With r2SCAN, we obtain for orthorhombic Zn₂VO₄(OH) (Pnma) a calculated electronic band gap of 3.0 eV.